With r2SCAN+rVV10 shifted to the HSE06 gap, we obtain for Y3ScO4Br4 (space group Amm2) a refractive index at 589 nm (along a) of 2.07, a refractive index at 589 nm (along b) of 2.07 and a refractive index at 589 nm (along c) of 1.96.

Calculations on Sn4SeS3 (space group Pmn2_1) with r2SCAN+rVV10 shifted to the HSE06 gap yield a refractive index at 589 nm (along a) of 5.19, a refractive index at 589 nm (along b) of 3.78 and a refractive index at 589 nm (along c) of 4.59.

Calculations on K2ZrWN4 (space group I-4) with r2SCAN shifted to the HSE06 gap yield a refractive index at 589 nm (across c) of 2.39 and a refractive index at 589 nm (along c) of 2.40.

With r2SCAN+rVV10 shifted to the HSE06 gap, we obtain for C10H12Br4CoN2 (space group P-1) a refractive index at 589 nm (at 39° from c) of 1.65, a refractive index at 589 nm (at 37° from b) of 1.80 and a refractive index at 589 nm (at 10° from a) of 1.82.

With r2SCAN+rVV10 shifted to the HSE06 gap, we obtain for C28H26N4O10S2 (space group P-1) a refractive index at 589 nm (at 33° from b) of 1.60, a refractive index at 589 nm (at 47° from a) of 1.95 and a refractive index at 589 nm (at 35° from c) of 2.68.

With r2SCAN+rVV10 shifted to the HSE06 gap, we obtain for Sb4S5Cl2 (space group Pnma) a refractive index at 589 nm (along a) of 2.83, a refractive index at 589 nm (along b) of 3.08 and a refractive index at 589 nm (along c) of 2.79.

With r2SCAN+U shifted to the HSE06 gap, we obtain for CuNiGe2O6 (space group C2/c) a refractive index at 589 nm (at 34° from a) of 1.87, a refractive index at 589 nm (along b) of 1.88 and a refractive index at 589 nm (at 47° from c) of 1.93.

With r2SCAN shifted to the HSE06 gap, we obtain for K2ScCrS4 (space group P2/m) a refractive index at 589 nm (perpendicular to the ab plane) of 2.38, a refractive index at 589 nm (along a) of 2.67 and a refractive index at 589 nm (along b) of 2.69.

Calculations on BaBiO2Cl (space group Cmcm) with r2SCAN shifted to the HSE06 gap yield a refractive index at 589 nm (along a) of 2.03, a refractive index at 589 nm (along b) of 1.96 and a refractive index at 589 nm (along c) of 2.08.

With r2SCAN+rVV10 shifted to the HSE06 gap, we obtain for C12H13F3N2O4 (space group P2_1) a refractive index at 589 nm (nearly perpendicular to the bc plane) of 1.57, a refractive index at 589 nm (along b) of 1.69 and a refractive index at 589 nm (at 10° from c) of 1.74.

Calculations on LaYGa2O6 (space group Pmc21) with r2SCAN shifted to the HSE06 gap yield a refractive index at 589 nm (along a) of 2.04, a refractive index at 589 nm (along b) of 2.06 and a refractive index at 589 nm (along c) of 2.05.

Calculations on MnBrCl2 (space group C2/m) with r2SCAN+U+rVV10 shifted to the HSE06 gap yield a refractive index at 589 nm (at 40° from a) of 2.01, a refractive index at 589 nm (at 47° from c) of 2.75 and a refractive index at 589 nm (along b) of 3.08.

With r2SCAN shifted to the HSE06 gap, we obtain for Cs3As2F9 (space group P-3m1) a refractive index at 589 nm (across c) of 1.62 and a refractive index at 589 nm (along c) of 1.57.

With r2SCAN shifted to the HSE06 gap, we obtain for AgSb(SO4)2 (space group R-3) a refractive index at 589 nm (across c) of 1.93 and a refractive index at 589 nm (along c) of 1.96.

Calculations on LiLa4RhO8 (space group Cmmm) with r2SCAN shifted to the HSE06 gap yield a refractive index at 589 nm (along a) of 2.31, a refractive index at 589 nm (along b) of 2.10 and a refractive index at 589 nm (along c) of 2.36.

Calculations on Sr2GaAsSe5 (space group Cmc2_1) with r2SCAN+rVV10 shifted to the HSE06 gap yield a refractive index at 589 nm (along a) of 3.67, a refractive index at 589 nm (along b) of 3.00 and a refractive index at 589 nm (along c) of 3.42.

With r2SCAN shifted to the HSE06 gap, we obtain for BiCd4O(BO3)3 (space group Cm) a refractive index at 589 nm (at 12° from c) of 1.98, a refractive index at 589 nm (along b) of 2.00 and a refractive index at 589 nm (at 22° from a) of 2.03.

With r2SCAN+rVV10 shifted to the HSE06 gap, we obtain for Cs2ThBr5Cl (space group I4mm) a refractive index at 589 nm (across c) of 1.84 and a refractive index at 589 nm (along c) of 1.82.

With r2SCAN shifted to the HSE06 gap, we obtain for CaGa2Se2S2 (space group Cccm) a refractive index at 589 nm (along a) of 2.62, a refractive index at 589 nm (along b) of 2.48 and a refractive index at 589 nm (along c) of 2.34.

Calculations on PbSe2 (space group Pnnm) with r2SCAN shifted to the HSE06 gap+SOC yield a refractive index at 589 nm (along a) of 3.54, a refractive index at 589 nm (along b) of 2.31 and a refractive index at 589 nm (along c) of 3.43.

Calculations on ZnRuCl6 (space group C2/m) with r2SCAN+rVV10 shifted to the HSE06 gap yield a refractive index at 589 nm (nearly perpendicular to the ac plane) of 2.18, a refractive index at 589 nm (at 55° from a) of 2.39 and a refractive index at 589 nm (at 34° from c) of 2.80.

With r2SCAN+rVV10 shifted to the HSE06 gap, we obtain for Ag2S (space group P4/nmm) a refractive index at 589 nm (across c) of 3.74 and a refractive index at 589 nm (along c) of 2.92. Measurements on Ag2S (P21/c) find a refractive index of 3.55 (at 589 nm, only one index listed).

Calculations on AgInAl4Te8 (space group C2) with r2SCAN+rVV10 shifted to the HSE06 gap yield a refractive index at 589 nm (at 12° from c) of 3.09, a refractive index at 589 nm (along b) of 3.16 and a refractive index at 589 nm (at 12° from a) of 3.16.

With r2SCAN+rVV10 shifted to the HSE06 gap, we obtain for Hg(AsF6)F (space group P21/c) a refractive index at 589 nm (perpendicular to the bc plane) of 1.51, a refractive index at 589 nm (along b) of 1.52 and a refractive index at 589 nm (along c) of 1.58.